Compound  Symmetry  Method  Remark  Result
nickel germanide Ni<sub>5</sub>Ge<sub>3</sub>  C2/c, No. 15  r2SCAN  -  unit cell volume 387.5 Å³; number of atoms in the cell 32
Ta<sub>3</sub>SbO<sub>10</sub>  Pmm2, No. 25  LDA  -  unit cell volume (Z = 1) 188.6 Å³
yttrium zirconium oxide Y<sub>2</sub>ZrO<sub>5</sub>  P2<sub>1</sub>/c, No. 14  r2SCAN  -  unit cell volume (Z = 4) 429.1 Å³
chromium osmium oxide CrOsO<sub>4</sub>  P2/c, No. 13  r2SCAN+U  -  unit cell volume (12 atoms) 123.2 Å³
Th3CoNi2Al3  P-62m  r2SCAN  -  unit cell volume 172.5 Å³; number of atoms in the cell 9
W-Mn-Pt-Ni compound W<sub>2</sub>MnPtNi<sub>2</sub>  P4mm, No. 99  PET-OMat-S (machine-learned potential)  not the ground state  unit cell volume (Z = 1) 81.18 Å³; volume per atom 13.53 Å³
MgScInGa  Pmmm  PBEsol  -  unit cell volume (Z = 1) 77.90 Å³; volume per atom 19.48 Å³
Sc5RhGa4  P4/mmm  r2SCAN  -  unit cell volume 182.4 Å³; number of formula units Z 1; volume per atom 18.24 Å³
Zn-Zr-Rh compound ZnZrRh  P4/nmm, No. 129  PBEsol  -  unit cell volume (Z = 2) 96.02 Å³; volume per atom 16.00 Å³
Ca<sub>2</sub>K<sub>2</sub>PAs  P4mm, No. 99  vdW-DF3-opt1  -  unit cell volume 185.6 Å³; number of formula units Z 1
Ni-Ag-Cu-Al compound Ni<sub>2</sub>AgCuAl<sub>2</sub>  Amm2, No. 38  MACE-MPA-0 (machine-learned potential)  -  unit cell volume (12 atoms) 187.9 Å³
CaYCo2O6  Imm2  r2SCAN  -  unit cell volume (Z = 2) 202.4 Å³
ordered RbPbAs<sub>0.5</sub>P<sub>0.5</sub>  R3m, No. 160  r2SCAN  -  unit cell volume (hexagonal axes, 18 atoms) 623.0 Å³
ordered BaPd<sub>2</sub>Sb<sub>0.5</sub>As<sub>1.5</sub>  P-4m2, No. 115  r2SCAN  -  unit cell volume (10 atoms) 219.7 Å³
CaGeF<sub>6</sub>  R-3, No. 148  PET-MAD-S 1.6 (machine-learned potential)  -  unit cell volume (hexagonal axes) 340.1 Å³; number of atoms in the cell 24; volume per atom 14.17 Å³
Ba2ZrTiO6  P4/mmm  PET-OMat-S (machine-learned potential)  -  unit cell volume 141.4 Å³; number of formula units Z 1